Computed values

We ran PET-OMAD-S+D3(BJ) (machine-learned potential) on CSe2 (carbon diselenide) (space group #60) and found that its volume of the unit cell (Z = 4) is 296.7 Å³.

When SbSe2 (space group #12) is calculated with r2SCAN+rVV10, the volume of the unit cell (Z = 8) is 660.7 Å³.

We ran AM05 on PtCoSi2 (space group Pmn21) and found that its volume of the unit cell is 105.1 Å³ and its number of formula units Z is 2.

We ran DFT-r2SCAN on Cd4MgO5 (space group #87) and found that its volume of the unit cell is 247.4 Å³ and its number of formula units Z is 2.

We ran vdW-DF3-opt2 on Zr2Co2Cu (space group Immm) and found that its volume of the unit cell (Z = 2) is 150.7 Å³ and its volume per atom is 15.07 Å³.

When AgAsNi (space group #216) is calculated with DFT-HSE06, the volume of the unit cell is 194.1 Å³ and the number of atoms in the cell is 12.

When FO2Sr3 (space group #63) is calculated with DFT-r2SCAN, the volume of the unit cell is 547.9 Å³ and the number of atoms in the cell is 24.

When BiTaO4 (bismuth tantalate) (space group #88) is calculated with HISS, the volume of the unit cell is 315.6 Å³ and the number of atoms in the cell is 24.

We ran DFT-r2SCAN on CaCoC (space group P42/mmc) and found that its volume of the unit cell is 97.80 Å³ and its number of formula units Z is 2.

When O2SnZn (space group #99) is calculated with r2SCAN+D3(BJ), the volume of the unit cell is 66.93 Å³, the number of formula units Z is 1 and the volume per atom is 16.73 Å³.

When AmIrO6Ra2 (space group #225) is calculated with DFT-r2SCAN, the volume of the unit cell (Z = 4) is 614.4 Å³.

When Ru3Ta (space group #194) is calculated with DFT-r2SCAN, the volume of the unit cell (8 atoms) is 116.2 Å³.